Computed values

## PdCrF6 in P-1, No. 2, at 300 K
r2SCAN+U results
median free path ℓ of the phonons that carry heat: 26 nm
median v_g of heat-carrying phonons: 3.2 km s⁻¹
τ_median of heat-conducting phonons: 7.5 ps

## MgV2O2F6 in P1, No. 1, at 300 K
r2SCAN+U results
median free path ℓ of the phonons that carry heat: 16 nm
median v_g of heat-carrying phonons: 2.6 km s⁻¹
τ_median of heat-conducting phonons: 5.2 ps

## LiFeGe2O6 in C2/c, No. 15, at 300 K
r2SCAN+U results
median free path ℓ of the phonons that carry heat: 35 nm
median v_g of heat-carrying phonons: 3.3 km s⁻¹
τ_median of heat-conducting phonons: 9.1 ps

## PrPO4 in P21/c, at 600 K
DFT (r2SCAN) results
median free path ℓ of the phonons that carry heat: 9.8 nm
median v_g of heat-carrying phonons: 2.8 km s⁻¹
τ_median of heat-conducting phonons: 3.0 ps